We ran DFT (r2SCAN) on TaVN₃ (Pnma, No. 62) and found that its atomic volume is 9 Å^3/atom.
We ran hybrid DFT (HSE06) on Hf2ZnIn (P4/mmm) and found that its atomic volume is 20 Å^3/atom.